Calculated properties

With the study of doping limits (r2SCAN, against HSE06's band edges), we obtain for monoclinic ordered Sn0.5Ge0.5Te in No. 6 an E_C − E_F at the n-type doping limit of 0.42 eV and a p-type Fermi-level pinning energy above the valence-band maximum of -0.66 eV.
Calculations on orthorhombic ordered Mg0.75Zn0.25Se in No. 31 with the study of doping limits (r2SCAN, against HSE06's band edges) yield an E_C − E_F at the n-type doping limit of -0.03 eV.
Calculations on tetragonal Hg3BeTe4 in No. 121 with the study of doping limits (r2SCAN, against HSE06's band edges) yield an E_C − E_F at the n-type doping limit of -0.10 eV, a p-type Fermi-level pinning energy above the valence-band maximum of -0.29 eV and a larger of the n-type and p-type doping limits of -0.10 eV.
Calculations on cubic ordered In0.75Al1.25O3 in No. 230 with the study of doping limits (r2SCAN, against HSE06's band edges) yield an E_C − E_F at the n-type doping limit of -0.49 eV, a p-type Fermi-level pinning energy above the valence-band maximum of 1.20 eV and a lower of the two doping limits, each measured into the gap from its band edge of -0.49 eV.
With the study of doping limits (r2SCAN, against HSE06's band edges), we obtain for tetragonal Sr2BeN2 in No. 139 an E_C − E_F at the n-type doping limit of -0.83 eV, a p-type Fermi-level pinning energy above the valence-band maximum of -0.13 eV and a larger of the n-type and p-type doping limits of -0.13 eV.
With the study of doping limits (r2SCAN, against HSE06's band edges), we obtain for Ca6SiO8 in Fm-3m an E_C − E_F at the n-type doping limit of -0.27 eV and a p-type Fermi-level pinning energy above the valence-band maximum of 1.72 eV.
With the study of doping limits (r2SCAN, against HSE06's band edges), we obtain for cubic CdPo in No. 216 an E_C − E_F at the n-type doping limit of -1.20 eV and a p-type Fermi-level pinning energy above the valence-band maximum of -0.12 eV.
With the study of doping limits (r2SCAN, against HSE06's band edges), we obtain for orthorhombic Cs3In2Sb3 in No. 63 an E_C − E_F at the n-type doping limit of -0.48 eV.
Calculations on orthorhombic GeO in No. 19 with the study of doping limits (r2SCAN, against HSE06's band edges) yield an E_C − E_F at the n-type doping limit of 0.25 eV.